| compound | space group | case | method | remark | result |
|---|---|---|---|---|---|
| Al5 Ni2 Pt2 Ru1 | #99 | - | GGA-PBEsol | - | calculated band gap 0.00 eV |
| C₃H₆N₈ | #2 | (001) plane strained biaxially by +2%, remaining dimensions unchanged | HSE06+BSE | - | binding energy of the lowest direct exciton 1.234 eV; energy of the lowest bright exciton 4.154 eV; refractive index at 589 nm with excitons 1.895 |
| Ga1 Te1 Zr1 | #129 | - | r²SCAN | - | states at the Fermi level 0.42 per eV per atom |
| HfNbCoSi2 | C2/m | - | r²SCAN | - | electrons per atom (filled shells, Si 3p) 2.9; band centre from the Fermi level (filled shells, Si 3p) -4.00 eV |
| Ca8PN4 | F-43m | - | r²SCAN | - | mean Bader basin volume (Ca) 16.1 Å³; mean Bader basin volume (P) 52.3 Å³; mean Bader basin volume (N) 23.9 Å³ |
| dolomite-type BaTi(BO3)2 | R-3 | La on Ba's site | r2SCAN with HSE06 band edges | further charges may be stable; The perfect crystal gains by a distortion that a defect or a carrier set off in another calculation, so it is probably unstable at 0 K, and these numbers are for the undistorted form | transition level above valence band (+1/0) 3.35 eV; transition level below conduction band (+1/0) 0.89 eV |
| Ba6 Cu2 Zn1 | #71 | - | r²SCAN | - | nearest neighbours (Cu–Cu) 2.41 Å; nearest neighbours (Ba–Cu) 3.35 Å; nearest neighbours (Ba–Zn) 3.53 Å |
| Br2 Hf1 Se1 | #160 | - | HSE | - | calculated band gap 2.98 eV |